Simulation summary

## calcium cadmium oxide Ca₂CdO₃ in P3̄m1
r²SCAN results
conventional cell volume (6 atoms): 81.65 Å³

## potassium sodium yttrium chloride KNa₂YCl₆ in R3
PBEsol results
unit cell volume (hexagonal axes): 835.5 Å³
number of atoms in the cell: 30

## KCuAsO4 in I-4
HSE06 results
conventional cell volume (14 atoms): 216.7 Å³
volume per atom: 15.48 Å³

## intermetallic Sc₂RuBi in P4/mmm
r²SCAN results
unit cell volume: 84.75 Å³
number of atoms in the cell: 4
volume per atom: 21.19 Å³

## hafnium ruthenium arsenide Hf₂Ru₃As₂ in R3m
r2SCAN+rVV10 results
cell volume (hexagonal axes): 342.9 Å³
number of atoms in the cell: 21
volume per atom: 16.33 Å³

## red bronze KMo₃O₉ in C2/m
r2SCAN+U results
unit cell volume (52 atoms): 718.1 Å³

## As₃Ga₄Sb in Pm
PBEsol results
cell volume: 192.9 Å³
number of formula units Z: 1

## wurtzite cadmium(II) oxide in P6₃mc
SCAN results
unit cell volume: 65.35 Å³
number of atoms in the cell: 4
volume per atom: 16.34 Å³

## Ga₃In₂P₄Sb in Imm2
mBEEF results
volume of the conventional unit cell (20 atoms): 481.3 Å³
volume per atom: 24.07 Å³

## GdNBr3 in F222
r²SCAN results
unit cell volume (80 atoms): 3330 Å³

## intermetallic Ti₂Au₄Cd₃ in P3̄m1
r²SCAN results
cell volume: 162.8 Å³
number of atoms in the cell: 9
volume per atom: 18.09 Å³

## KAsO3 in Fd-3m
PET-OMat-S (machine-learned potential) results
cell volume (Z = 16): 1017 Å³
volume per atom: 12.72 Å³

## intermetallic TiNi₂Pt in P4/mmm
PET-MAD-S 1.6 (machine-learned potential) results
conventional cell volume (4 atoms): 50.81 Å³
volume per atom: 12.70 Å³

## O₆Pb₂SiSn in R3̄
PBE+D3 results
cell volume V (hexagonal axes): 363.5 Å³
number of formula units Z: 3

## strontium cobalt copper oxide SrCoCu₂O₄ in P4/mmm
HSE06 results
unit-cell volume (8 atoms): 108.4 Å³

## Mg3Ni2Al in Fd-3m
r²SCAN results
unit cell volume (96 atoms): 1493 Å³

## B33 HfPt in Cmcm
r2SCAN+D3 results
unit cell volume (Z = 4): 147.4 Å³

## Ga3B2Sb5 in R3m
PET-OMAD-S (machine-learned potential) results
unit cell volume (hexagonal axes): 716.2 Å³
number of atoms in the cell: 30

## B₃N₈V₃ in P6̄
PBEsol results
unit cell volume (14 atoms): 134.0 Å³

## MoNb2WSe8 in Pmm2
rev-vdW-DF2 results
unit cell volume: 254.4 Å³
number of formula units Z: 1

## AlCSiTa in R3m
PBE results
cell volume (hexagonal axes): 159.9 Å³
number of atoms in the cell: 12
volume per atom: 13.32 Å³

## barium diazide (Ba(N₃)₂) in R3̄m
r²SCAN results
cell volume (hexagonal axes, 21 atoms): 382.2 Å³

## yttrium hafnium nitride Y₁₆HfN₁₉ in P4mm
r²SCAN results
cell volume V: 534.2 Å³
number of atoms in the cell: 36

## intermetallic Ca₃LaIr in P4/mmm
r²SCAN results
cell volume: 184.0 Å³
number of formula units Z: 1

## alpha-hexaboron monoxide
HSEsol results
conventional cell volume (hexagonal axes): 302.0 Å³
number of atoms in the cell: 42

## intermetallic Pt₅PdZn₄ in P4/mmm
BEEF-vdW results
volume of the conventional unit cell (10 atoms): 151.0 Å³

## B2 RuV
mBEEF results
unit-cell volume: 26.46 Å³
number of atoms in the cell: 2

## Cd₄HgSSe₅Zn in P1
Stillinger-Weber (force field) results
unit cell volume: 633.7 Å³
number of atoms in the cell: 24

## As₄B₃In₄Sb₃ in R3m
PBEsol results
unit-cell volume (hexagonal axes): 950.4 Å³
number of atoms in the cell: 42

## thallium copper oxide TlCuO₂ in R3̄m
r²SCAN results
unit-cell volume (hexagonal axes): 183.2 Å³
number of formula units Z: 3

## intermetallic Na₆ZnGa₂ in C2/m
PBE results
volume of the conventional unit cell: 486.1 Å³
number of atoms in the cell: 18
volume per atom: 27.01 Å³

## intermetallic YAu₅ in P6̄2m
r²SCAN results
unit cell volume: 114.5 Å³
number of formula units Z: 1